First-principles data

Within r²SCAN, Ir3LaSi2 (P6/mmm, no. 191) is found to have an E_f of -1.01 eV atom⁻¹.
B19 Mg0.5Cd0.5 was studied in r²SCAN, where its E_f equals -0.10 eV atom⁻¹. In experiments on it, the formation enthalpy is -16.7 kJ/mol for MgCd (298 K).
Within r2SCAN+rVV10, Cu2CsS2 (P4/mbm, no. 127) is found to have an E_f of -0.63 eV atom⁻¹.
NbScB4 (Immm, no. 71) was studied in r²SCAN, where its E_f equals -0.95 eV atom⁻¹.
Within r²SCAN, ZrPdGa (P-62m) is found to have an E_f of -0.79 eV atom⁻¹.
Within r2SCAN+rVV10, Ba3SiS (Pnma, no. 62) is found to have an E_f of -1.20 eV atom⁻¹.
CrCsO3F (Cc, no. 9) was studied in r²SCAN, where its E_f equals -2.21 eV atom⁻¹.
Within PBEsol, Ag2InSb (P-6m2, no. 187) is found to have an E_f of 0.01 eV atom⁻¹.
Within PBEsol, Cr2WSi6 (C222, no. 21) is found to have an E_f of -0.42 eV atom⁻¹.
NaFeSO4F (C2/c, no. 15) was studied in r²SCAN, where its E_f equals -1.88 eV atom⁻¹.
Within r²SCAN, Li2W2P3Cl (R-3m) is found to have an E_f of -0.74 eV atom⁻¹.
Within r2SCAN+rVV10, AgCs2SbBr6 (P-3m1, no. 164) is found to have an E_f of -1.23 eV atom⁻¹.